Simulation summary

Within r²SCAN+rVV10, amorphous Sb39Ge28Se33 (remark: a learned potential made the glass; this method failed its lab check; its conductivities tend to be low) is found to have an AF thermal conductivity at 100 K of 0.162 W m⁻¹ K⁻¹, an AF thermal conductivity at 150 K of 0.170 W m⁻¹ K⁻¹, an AF thermal conductivity at 200 K of 0.174 W m⁻¹ K⁻¹, an AF thermal conductivity at 250 K of 0.175 W m⁻¹ K⁻¹, an AF thermal conductivity at 400 K of 0.177 W m⁻¹ K⁻¹ and an AF thermal conductivity at 500 K of 0.178 W m⁻¹ K⁻¹. Within r²SCAN+rVV10, glassy In–Al–Zn–O (28.8 at.% In, 8.9 at.% Al, 2.8 at.% Zn and 59.4 at.% O) (remark: a learned potential made the glass; this method failed its lab check; its conductivities tend to be low) is found to have an AF thermal conductivity at 100 K of 0.422 W m⁻¹ K⁻¹, an AF thermal conductivity at 150 K of 0.562 W m⁻¹ K⁻¹, an AF thermal conductivity at 200 K of 0.661 W m⁻¹ K⁻¹, an AF thermal conductivity at 250 K of 0.730 W m⁻¹ K⁻¹, an AF thermal conductivity at 400 K of 0.836 W m⁻¹ K⁻¹ and an AF thermal conductivity at 500 K of 0.868 W m⁻¹ K⁻¹. Within r²SCAN+rVV10, amorphous In67Ga33 oxide (remark: a learned potential made the glass; this method failed its lab check; its conductivities tend to be low) is found to have an AF thermal conductivity at 100 K of 0.433 W m⁻¹ K⁻¹, an AF thermal conductivity at 150 K of 0.565 W m⁻¹ K⁻¹, an AF thermal conductivity at 200 K of 0.654 W m⁻¹ K⁻¹, an AF thermal conductivity at 250 K of 0.715 W m⁻¹ K⁻¹, an AF thermal conductivity at 400 K of 0.808 W m⁻¹ K⁻¹ and an AF thermal conductivity at 500 K of 0.836 W m⁻¹ K⁻¹. amorphous Si57Ca43 oxide was studied in r²SCAN+rVV10 (remark: a learned potential made the glass; this method failed its lab check; its conductivities tend to be low), where its AF thermal conductivity at 100 K equals 0.450 W m⁻¹ K⁻¹, its AF thermal conductivity at 150 K equals 0.603 W m⁻¹ K⁻¹, its AF thermal conductivity at 200 K equals 0.701 W m⁻¹ K⁻¹, its AF thermal conductivity at 250 K equals 0.767 W m⁻¹ K⁻¹, its AF thermal conductivity at 400 K equals 0.880 W m⁻¹ K⁻¹ and its AF thermal conductivity at 500 K equals 0.919 W m⁻¹ K⁻¹. amorphous Ge26Se57S17 was studied in r²SCAN+rVV10 (remark: a learned potential made the glass; this method failed its lab check; its conductivities tend to be low), where its AF thermal conductivity at 600 K equals 0.145 W m⁻¹ K⁻¹. amorphous Hf93Al7 oxide was studied in r²SCAN+rVV10 (remark: a learned potential made the glass; this method failed its lab check; its conductivities tend to be low), where its AF thermal conductivity at 600 K equals 1.04 W m⁻¹ K⁻¹. Within r²SCAN+rVV10, amorphous Si72Ca17Y11 oxynitride with 20% N (remark: a learned potential made the glass; this method failed its lab check; its conductivities tend to be low) is found to have an AF thermal conductivity at 100 K of 0.412 W m⁻¹ K⁻¹, an AF thermal conductivity at 150 K of 0.578 W m⁻¹ K⁻¹, an AF thermal conductivity at 200 K of 0.694 W m⁻¹ K⁻¹, an AF thermal conductivity at 250 K of 0.779 W m⁻¹ K⁻¹, an AF thermal conductivity at 400 K of 0.928 W m⁻¹ K⁻¹ and an AF thermal conductivity at 500 K of 0.981 W m⁻¹ K⁻¹. Within r²SCAN+rVV10, glassy GeAsTeSe (atomic ratio Ge:As:Te:Se = 25:14:6:55) (remark: a learned potential made the glass; this method failed its lab check; its conductivities tend to be low) is found to have an AF thermal conductivity at 600 K of 0.153 W m⁻¹ K⁻¹. amorphous Si78Zr22 oxynitride with 21% N was studied in r²SCAN+rVV10 (remark: a learned potential made the glass; this method failed its lab check; its conductivities tend to be low), where its AF thermal conductivity at 600 K equals 1.05 W m⁻¹ K⁻¹. Within r²SCAN+rVV10, amorphous Si68H20N12 at 2.341 g/cm³ (remark: a learned potential made the glass; this method failed its lab check; its conductivities tend to be low) is found to have an AF thermal conductivity at 600 K of 0.711 W m⁻¹ K⁻¹. Within r²SCAN+rVV10, glassy GeSbSe (atomic ratio Ge:Sb:Se = 14:33:53) (remark: a learned potential made the glass; this method failed its lab check; its conductivities tend to be low) is found to have an AF thermal conductivity at 600 K of 0.161 W m⁻¹ K⁻¹. glassy Sn–Ge–In–O (20.8 at.% Sn, 8.5 at.% Ge, 4.8 at.% In and 65.9 at.% O) was studied in r²SCAN+rVV10 (remark: a learned potential made the glass; this method failed its lab check; its conductivities tend to be low), where its AF thermal conductivity at 600 K equals 0.905 W m⁻¹ K⁻¹. glassy Ta–Si–O (26.8 at.% Ta, 2 at.% Si and 71.1 at.% O) was studied in r²SCAN+rVV10 (remark: a learned potential made the glass; this method failed its lab check; its conductivities tend to be low), where its AF thermal conductivity at 100 K equals 0.342 W m⁻¹ K⁻¹, its AF thermal conductivity at 150 K equals 0.450 W m⁻¹ K⁻¹, its AF thermal conductivity at 200 K equals 0.526 W m⁻¹ K⁻¹, its AF thermal conductivity at 250 K equals 0.582 W m⁻¹ K⁻¹, its AF thermal conductivity at 400 K equals 0.680 W m⁻¹ K⁻¹ and its AF thermal conductivity at 500 K equals 0.714 W m⁻¹ K⁻¹. glassy BCN:H (46 at.% B, 15 at.% C, 10 at.% N and 29 at.% H, 1.851 g/cm3) was studied in r²SCAN+rVV10 (remark: a learned potential made the glass; this method failed its lab check; its conductivities tend to be low), where its AF thermal conductivity at 100 K equals 0.344 W m⁻¹ K⁻¹, its AF thermal conductivity at 150 K equals 0.550 W m⁻¹ K⁻¹, its AF thermal conductivity at 200 K equals 0.733 W m⁻¹ K⁻¹, its AF thermal conductivity at 250 K equals 0.886 W m⁻¹ K⁻¹, its AF thermal conductivity at 400 K equals 1.19 W m⁻¹ K⁻¹ and its AF thermal conductivity at 500 K equals 1.31 W m⁻¹ K⁻¹. Within r²SCAN+rVV10, glassy Al–Hf–O–N (22.3 at.% Al, 19 at.% Hf, 32.8 at.% O and 25.8 at.% N) (remark: a learned potential made the glass; this method failed its lab check; its conductivities tend to be low) is found to have an AF thermal conductivity at 600 K of 1.04 W m⁻¹ K⁻¹. glassy Zn–Ge–Si–O (34.5 at.% Zn, 5.8 at.% Ge, 4.5 at.% Si and 55.2 at.% O) was studied in r²SCAN+rVV10 (remark: a learned potential made the glass; this method failed its lab check; its conductivities tend to be low), where its AF thermal conductivity at 600 K equals 0.788 W m⁻¹ K⁻¹. amorphous Ta64La36 oxide was studied in r²SCAN+rVV10 (remark: a learned potential made the glass; this method failed its lab check; its conductivities tend to be low), where its AF thermal conductivity at 600 K equals 0.750 W m⁻¹ K⁻¹. amorphous In40Zn40Ga10Sn10 oxide was studied in r²SCAN+rVV10 (remark: a learned potential made the glass; this method failed its lab check; its conductivities tend to be low), where its AF thermal conductivity at 600 K equals 0.888 W m⁻¹ K⁻¹. glassy GeSeS (atomic ratio Ge:Se:S = 40:26:34) was studied in r²SCAN+rVV10 (remark: a learned potential made the glass; this method failed its lab check; its conductivities tend to be low), where its AF thermal conductivity at 100 K equals 0.164 W m⁻¹ K⁻¹, its AF thermal conductivity at 150 K equals 0.180 W m⁻¹ K⁻¹, its AF thermal conductivity at 200 K equals 0.187 W m⁻¹ K⁻¹, its AF thermal conductivity at 250 K equals 0.191 W m⁻¹ K⁻¹, its AF thermal conductivity at 400 K equals 0.196 W m⁻¹ K⁻¹ and its AF thermal conductivity at 500 K equals 0.197 W m⁻¹ K⁻¹.